rhombohedral Cl2Cu3H6MgO6 in R-3m / HSE06 / computed least direct gap 3.96 eV
Cu2CdGeTe4 in I-42m / HSE06 / computed least direct gap 0.74 eV / computed band gap with spin-orbit coupling 0.46 eV / computed least direct gap with spin-orbit coupling 0.49 eV
triclinic Ag2Rb2SSe3Zr in P1 / HSE06 / computed least direct gap 3.01 eV / computed band gap with spin-orbit coupling 2.65 eV
LaFe12O19 in P63/mmc / HSE06 / computed least direct gap 1.16 eV
Ag2HgGeTe2S2 in C2 / HSE06 / computed least direct gap 0.86 eV
monoclinic CsK2O6Rb2Re in C2/m / HSE06 / computed least direct gap 3.73 eV / computed band gap with spin-orbit coupling 3.60 eV / computed least direct gap with spin-orbit coupling 3.68 eV
triclinic C24H20N2O10Pb2 in P-1 / r2SCAN+rVV10 / computed least direct gap 3.75 eV / computed band gap with spin-orbit coupling 3.59 eV
monoclinic N3PSn in P2_1 / HSE06 / computed least direct gap 4.28 eV / density 4.67 g/cm³ / energy above competing phases 238 meV/atom